First-principles data

tetragonal AuRhMg<sub>2</sub> in P4/mmm; r2SCAN; minimum magnesium–rhodium bond distance d<sub>min</sub> 2.69 Å; minimum magnesium–gold bond distance d<sub>min</sub> 2.80 Å
PtSiS in Pca21; HSE06; ion-clamped dielectric constant 12.9; refractive index n 3.58; birefringence 0.010; reflectance in the transparent region below the gap 0.318; electronic contribution to the polarizability 9.34 Å³ per formula unit
NdPdAs in P63/mmc; HSE06; intrinsic a-axis thermopower at room temperature -4 μV/K; intrinsic a-axis thermopower at 600 K 1 μV/K; intrinsic a-axis thermopower at 900 K 7 μV/K; thermoelectric power of the undoped crystal parallel to the c axis at room temperature -59 μV/K; thermoelectric power of the undoped crystal parallel to the c axis at 600 K -97 μV/K; thermoelectric power of the undoped crystal parallel to the c axis at 900 K -115 μV/K
orthorhombic Al<sub>4</sub>InSb<sub>5</sub> in Imm2; r2SCAN+rVV10; phonon free energy at 50 K 33 meV atom⁻¹; phonon free energy at 100 K 28 meV atom⁻¹; phonon free energy at 298 K -24 meV atom⁻¹; phonon free energy at 600 K -161 meV atom⁻¹; phonon free energy at 1000 K -402 meV atom⁻¹
tetragonal ZnMg<sub>3</sub>Te<sub>4</sub> in I-42m; HSE06; theoretical minimum direct band gap 2.915 eV
cubic Zn<sub>2</sub>PtHf in F-43m; r2SCAN; formation enthalpy -0.6 eV/atom
monoclinic Zn<sub>2</sub>PbK<sub>2</sub>S<sub>4</sub> in C2/m; r2SCAN+rVV10; conduction-band effective mass 0.53 m0
rhombohedral Sn<sub>2</sub>GeSi in R3m; PBEsol (remark: without LO-TO splitting); ω<sub>max</sub>(Γ) 332 cm⁻¹
rhombohedral Cu<sub>4</sub>Fe<sub>3</sub> in R3; PBEsol; lattice parameter a 6.636 Å; c-axis lattice parameter 6.169 Å; crystallographic density D<sub>x</sub> 8.930 g/cc; average nearest-neighbor distance 2.477 Å; minimum distance from Cu to its nearest neighbors 2.497 Å; longest Cu–neighbour distance in the first coordination sphere 2.536 Å
hexagonal LiBC in P6<sub>3</sub>/mmc, evaluated at temperature T = 300 K; r2SCAN; phonon frequency at which cumulative κ<sub>lat</sub> reaches 50% of the total 255 cm⁻¹; phonon frequency at which cumulative κ<sub>lat</sub> reaches 90% of the total 645 cm⁻¹
monoclinic Ga<sub>2</sub>Rh<sub>4</sub>Ca<sub>3</sub> in C2/m; r2SCAN; abs. cross section per particle volume (small sphere in water, 400–700 nm) 16 μm²/μm³; abs. cross section per particle volume (small sphere in water, 700–1350 nm) 5.5 μm²/μm³
La2GaAl2 in C2/m; r2SCAN; ε<sub>2</sub> at 0.5 eV excluding the intraband (Drude) term 66; ε<sub>2</sub> at 0.75 eV excluding the intraband (Drude) term 36; ε<sub>2</sub> at 1 eV excluding the intraband (Drude) term 25; ε<sub>2</sub> at 1.25 eV excluding the intraband (Drude) term 20; ε<sub>2</sub> at 1.5 eV excluding the intraband (Drude) term 21; ε<sub>2</sub> at 2 eV excluding the intraband (Drude) term 19
orthorhombic FeHfP in Pnma; r2SCAN; density of states within about 0.4 eV of the Fermi energy 0.618 states/eV per atom
tetragonal Y<sub>2</sub>NBi in P4/nmm; AM05; V/N 23 Å3/atom
NiPdAgIn in Pmmm; r2SCAN; lowest q = 0 optical phonon frequency ν<sub>opt</sub> (minus sign if imaginary) 93.18 cm⁻¹
tetragonal AlLaSrO<sub>4</sub> in I4mm, conduction electrons; r2SCAN + SOC; (PF/τ)_max (300 K) 3.5 ×10¹⁰ W/(m K² s); (PF/τ)_max (600 K) 9.4 ×10¹⁰ W/(m K² s); (PF/τ)_max (900 K) 16 ×10¹⁰ W/(m K² s)